| Formula | Symmetry | Theory | Result |
|---|---|---|---|
| MgZn5Al4N8 | C2 | PET-OMAD-S+D3(BJ) (machine-learned potential) | unit cell volume (36 atoms) 432.2 Å³; volume per atom 12.01 Å³ |
| BaClI | C2/m, no. 12 | vdW-DF2 | unit-cell volume (12 atoms) 536.2 Å³; volume per atom 44.68 Å³ |
| Mg5VO6 | C2/m | r2SCAN+U | unit cell volume 227.0 Å³; number of atoms in the cell 24 |
| C12H12Br2Cl2AgN2 | P-1, no. 2 | r2SCAN+D3(BJ) | unit cell volume 380.1 Å³; number of formula units Z 1; volume per atom 12.26 Å³ |
| Mo6PtAg | Pm-3, no. 200 | PET-OMAD-S (machine-learned potential) | cell volume 122.5 Å³; number of formula units Z 1 |
| Pb2CdSnS4 | P4/mmm, no. 123 | DFT-PBEsol | volume of the unit cell (8 atoms) 191.1 Å³ |
| TiMo3SSe7 | Cm, no. 8 | rev-vdW-DF2 | volume of the unit cell 488.7 Å³; number of formula units Z 2; volume per atom 20.36 Å³ |
| MnRuRhAl | F-43m, no. 216 | DFT-r2SCAN | unit-cell volume (16 atoms) 214.1 Å³ |
| Cu2ZnIn2S5 | C222 | HSE06+D3 | unit-cell volume 814.0 Å³; number of formula units Z 4 |
| BaBe2PAs | I4mm, no. 107 | DFT-r2SCAN | unit cell volume (Z = 2) 189.6 Å³ |
| NaMgPO4 | Pnma, no. 62 | DFT-r2SCAN | unit cell volume (28 atoms) 299.0 Å³ |
| Rb2KCaBr5 | Immm, no. 71 | r2SCAN+rVV10 | cell volume 698.0 Å³; number of formula units Z 2 |